Computed values

Q: What does r2SCAN give for orthorhombic V-W-Mo compound V$_{5}$WMo$_{6}$ (space group Immm, No. 71)?
A: The absorption of a small sphere in water (400 to 700 nm) is 10 μm²/μm³ and the absorption of a small sphere in water (700 to 1350 nm) is 4.0 μm²/μm³.

Q: What does r2SCAN give for orthorhombic MoRuSi (molybdenum ruthenium silicide) (space group Pnma, No. 62)?
A: The absorption of a small sphere in water (400 to 700 nm) is 11 μm²/μm³ and the absorption of a small sphere in water (700 to 1350 nm) is 3.5 μm²/μm³.

Task: estimate the r2SCAN result for orthorhombic BiSc$_{6}$S$_{4}$ (bismuth scandium sulfide) (space group Cmcm, No. 63).
Answer: absorption of a small sphere in water (400 to 700 nm) 32 μm²/μm³ and absorption of a small sphere in water (700 to 1350 nm) 6.6 μm²/μm³

Q: What does r2SCAN give for Nb2Ni3Ru3 (space group Pmmm)?
A: The absorption of a small sphere in water (400 to 700 nm) is 7.6 μm²/μm³ and the absorption of a small sphere in water (700 to 1350 nm) is 2.7 μm²/μm³.

Q: What does r2SCAN give for orthorhombic Pd$_{3}$Pt$_{3}$B$_{2}$ (palladium platinum boride) (space group Cmcm, No. 63)?
A: The absorption of a small sphere in water (400 to 700 nm) is 17 μm²/μm³ and the absorption of a small sphere in water (700 to 1350 nm) is 5.0 μm²/μm³.

Task: estimate the r2SCAN result for bcc iron (space group Im$\bar{3}$m, No. 229).
Answer: absorption of a small sphere in water (400 to 700 nm) 15 μm²/μm³ and absorption of a small sphere in water (700 to 1350 nm) 7.2 μm²/μm³

Q: What does r2SCAN+rVV10 give for monoclinic Zr$_{2}$AsSe$_{6}$ (space group C2/m, No. 12)?
A: The absorption of a small sphere in water (400 to 700 nm) is 11 μm²/μm³ and the absorption of a small sphere in water (700 to 1350 nm) is 3.5 μm²/μm³.

Task: estimate the r2SCAN result for CoAl2Si2 (space group C2/m).
Answer: absorption of a small sphere in water (400 to 700 nm) 9.6 μm²/μm³ and absorption of a small sphere in water (700 to 1350 nm) 4.0 μm²/μm³